{"compound": "AlRhCo2", "space_group": "Pmmm", "method": "PBEsol", "cell volume (Z = 1) [Å³]": 47.39}
{"compound": "HfPdSi", "space_group": "C2/m", "method": "PBEsol", "cell volume [Å³]": 190.2, "number of atoms in the cell": 12}
{"compound": "Ca4SbBr5", "space_group": "No. 12", "method": "r2SCAN+rVV10", "cell volume [Å³]": 650.6, "number of atoms in the cell": 20}
{"compound": "Ta2TiC3", "space_group": "No. 164", "method": "PBE", "cell volume (Z = 1) [Å³]": 65.47}
{"compound": "Mg5HgSTe3Se2", "space_group": "Cm", "method": "PBEsol", "cell volume (24 atoms) [Å³]": 699.6, "volume per atom [Å³]": 29.15}
{"compound": "B3Al5N8", "space_group": "No. 8", "method": "PET-OMat-S (machine-learned potential)", "cell volume [Å³]": 282.1, "number of atoms in the cell": 32, "volume per atom [Å³]": 8.815}
{"compound": "ordered Ta0.5Nb0.5Pd2", "space_group": "No. 65", "method": "MACE-MPA-0 (machine-learned potential)", "cell volume (12 atoms) [Å³]": 195.6}
{"compound": "Rb2NaLi4SbTe2", "space_group": "No. 139", "method": "HSE06+D3", "cell volume (Z = 2) [Å³]": 494.2, "volume per atom [Å³]": 24.71}
{"compound": "HgTe", "space_group": "F-43m", "method": "PET-OMat-S (machine-learned potential)", "cell volume [Å³]": 296.6, "number of formula units Z": 4, "volume per atom [Å³]": 37.08}
{"compound": "Ba2TiSnO6", "space_group": "P4/mmm", "method": "rigid-ion Morse (force field)", "cell volume [Å³]": 134.4, "number of formula units Z": 1}
{"compound": "Ta4Ru", "space_group": "I4/m", "method": "rev-vdW-DF2", "cell volume [Å³]": 170.1, "number of formula units Z": 2, "volume per atom [Å³]": 17.01}
{"compound": "SrMgBr4", "space_group": "No. 123", "method": "PBE", "cell volume [Å³]": 183.1, "number of formula units Z": 1}
{"compound": "ScOBiS2", "space_group": "P4/nmm", "method": "MACE-MPA-0+D3(BJ) (machine-learned potential)", "cell volume [Å³]": 194.5, "number of formula units Z": 2, "volume per atom [Å³]": 19.45}
{"compound": "Na2Ge3P3", "space_group": "No. 12", "method": "r2SCANh", "cell volume (Z = 4) [Å³]": 772.5}
{"compound": "CeCuAl", "space_group": "No. 189", "method": "rMS-RPBEl", "remark": "doubtful", "cell volume (9 atoms) [Å³]": 177.1, "volume per atom [Å³]": 19.68}
{"compound": "antiperovskite Ba3SnO", "space_group": "No. 221", "method": "HSE06", "cell volume [Å³]": 163.1, "number of formula units Z": 1}
{"compound": "NiWF6", "space_group": "No. 148", "method": "PBEsol", "remark": "doubtful", "cell volume (hexagonal axes, 24 atoms) [Å³]": 310.7, "volume per atom [Å³]": 12.95}
{"compound": "Ca2TaSbO7", "space_group": "No. 12", "method": "r2SCAN", "cell volume (132 atoms) [Å³]": 1684, "volume per atom [Å³]": 12.76}
{"compound": "NbRuP", "space_group": "No. 216", "method": "r2SCANh", "cell volume (Z = 4) [Å³]": 195.2}
{"compound": "InGa2AsSb2", "space_group": "I-4m2", "method": "PET-MAD-S 1.6 (machine-learned potential)", "cell volume (12 atoms) [Å³]": 344.4}
{"compound": "MgCd3S2Te2", "space_group": "Amm2", "method": "PBEsol", "cell volume [Å³]": 459.6, "number of formula units Z": 2}
{"compound": "FeB-type titanium monosilicide", "method": "SevenNet-l3i5 (machine-learned potential)", "cell volume [Å³]": 119.4, "number of formula units Z": 4, "volume per atom [Å³]": 14.92}
{"compound": "B1 plutonium monoantimonide", "method": "MACE-MPA-0 (machine-learned potential)", "cell volume [Å³]": 248.0, "number of atoms in the cell": 8}
{"compound": "BaCaCd2O4", "space_group": "No. 123", "method": "MACE-MPA-0 (machine-learned potential)", "cell volume [Å³]": 132.4, "number of atoms in the cell": 8}